tetragonal Ta3W5 (P4/mmm, #123) | r²SCAN+SOC | unit-cell volume (8 atoms): 132.5 Å³ | volume per atom: 16.56 Å³
trigonal Mg2N2Sr (P-3m1, #164) | r²SCAN+rVV10 | unit cell volume (Z = 1): 71.15 Å³ | volume per atom: 14.23 Å³
rhombohedral In7N2P5 (R3m, #160) | SevenNet-l3i5 (machine-learned potential) | cell volume (hexagonal axes): 965.7 Å³ | number of atoms in the cell: 42 | volume per atom: 22.99 Å³
hcp Re (P63/mmc, #194) | WC | unit cell volume (2 atoms): 29.32 Å³
monoclinic FeHfMnN3 (Pc, #7) | DFT (r2SCAN) | volume of the conventional unit cell: 141.6 Å³ | number of formula units Z: 2
CaGa2Te4 (P4/nbm) | r²SCAN+rVV10 | unit cell volume (Z = 2): 432.9 Å³
orthorhombic AuCrFePt (Pmm2, #25) | SevenNet-0 (machine-learned potential) | cell volume V: 58.48 Å³ | number of formula units Z: 1 | volume per atom: 14.62 Å³
monoclinic ordered SrZnIn0.5Ga2.5 (C2, #5) | hybrid DFT (HSE06) | unit cell volume: 435.6 Å³ | number of atoms in the cell: 20